CsSnBr3 (cesium tin tribromide) (space group C2/m, #12); r2SCAN+rVV10; unit cell volume 1118 Å³; number of atoms in the cell 30
In2Sr3O5Te (space group P4/mmm, #123); AM05; unit cell volume (Z = 1) 199.0 Å³
TiTaC2 (space group Pmmn, #59); PET-OMAD-S (machine-learned potential); unit cell volume 83.42 Å³; number of atoms in the cell 8
AlIn2NAs2 (space group Imm2, #44); DFT-PBE; unit cell volume (Z = 2) 262.4 Å³; volume per atom 21.87 Å³
Al5P4As (space group Imm2, #44); DFT-r2SCAN; unit cell volume (20 atoms) 418.7 Å³
BaAgGa (space group P213); DFT-r2SCAN; unit cell volume 348.1 Å³; number of atoms in the cell 12
WNbIr2Co4 (space group Amm2); DFT-PBEsol; unit cell volume (Z = 2) 200.6 Å³
AuNa2CsTe2 (space group I4/mmm, #139); DFT-r2SCAN; unit cell volume 474.0 Å³; number of atoms in the cell 12
HfNbN2 (space group P-6m2); DFT-PBEsol; unit cell volume (4 atoms) 43.60 Å³
polar orthorhombic zirconium oxide; rigid-ion Morse (force field); unit cell volume (12 atoms) 136.9 Å³
Ti2LuNaO6 (space group Amm2, #38); PBEsol+U; unit cell volume (20 atoms) 229.1 Å³; volume per atom 11.46 Å³
Mo5NbTa4 (space group P4/mmm, #123); DFT-r2SCAN; unit cell volume (10 atoms) 166.9 Å³; volume per atom 16.69 Å³
Hf2CSb (space group P63/mmc); DFT-r2SCAN; unit cell volume (Z = 2) 138.6 Å³; volume per atom 17.33 Å³
ZrHfCN (space group P4/mmm, #123); PET-OMAD-S (machine-learned potential); unit cell volume (Z = 1) 48.04 Å³
γ-MnS (space group P63mc); r2SCAN+rVV10; unit cell volume 84.32 Å³; number of atoms in the cell 4
Re4YSi2 (space group P42/mnm, #136); DFT-PBEsol; unit cell volume (14 atoms) 220.7 Å³
Li2SeBr6 (space group R-3, #148); r2SCAN+rVV10; unit cell volume (hexagonal axes, 27 atoms) 694.4 Å³
Mn6SbFeO12 (space group Cm, #8); PBE+U; unit cell volume 442.4 Å³; number of atoms in the cell 40
Al2LaSr2Ge4 (space group C2/m, #12); DFT-PBEsol; unit cell volume 416.6 Å³; number of formula units Z 2; volume per atom 23.14 Å³
Rh2V3 (space group I4/mmm, #139); DFT-r2SCAN; unit cell volume (10 atoms) 135.0 Å³
BiGa2AlN4 (space group Aem2); MACE-MPA-0 (machine-learned potential); unit cell volume 426.7 Å³; number of atoms in the cell 32; volume per atom 13.34 Å³
Mg2TiSnO6 (space group R3); DFT-PBEsol; unit cell volume (hexagonal axes, 30 atoms) 323.5 Å³; volume per atom 10.78 Å³
PbSn2Te3 (space group Immm); SevenNet-0 (machine-learned potential); unit cell volume 405.5 Å³; number of atoms in the cell 12
AgPd2Hg (space group Fm-3m, #225); PET-OMat-S (machine-learned potential); unit cell volume (16 atoms) 276.8 Å³